Calculated properties

With r2SCAN, we obtain for La2Pt3Ga6 (P-62m) a field gradient Vzz (La) of -7.86 ×10²¹ V/m², a field gradient's asymmetry (La) of 0.00, a quadrupole coupling size (La) of 39.1 MHz and a highest NQR line (La) of 8.39 MHz.
With r2SCAN, we obtain for Pd6Au5Zn (No. 65) a field gradient Vzz (Zn) of 0.17 ×10²¹ V/m², a field gradient's asymmetry (Zn) of 0.69, a quadrupole coupling size (Zn) of 0.515 MHz and a highest NQR line (Zn) of 0.143 MHz.
With r2SCAN, we obtain for SrRh2Zn3 (No. 63) a field gradient Vzz (Sr) of -7.17 ×10²¹ V/m², a field gradient's asymmetry (Sr) of 0.69, a quadrupole coupling size (Sr) of 52.9 MHz, a highest NQR line (Sr) of 8.47 MHz, a field gradient Vzz (Rh) of -12.9 ×10²¹ V/m² and a field gradient's asymmetry (Rh) of 0.14.
With r2SCAN, we obtain for Ba3In3Al (No. 12) a field gradient Vzz (Al) of 0.83 ×10²¹ V/m², a field gradient's asymmetry (Al) of 0.60, a quadrupole coupling size (Al) of 2.95 MHz and a highest NQR line (Al) of 0.834 MHz.